CaY8PtTe8 (R-3) / r²SCAN+rVV10 / magnetic moment 0.00 μB per formula unit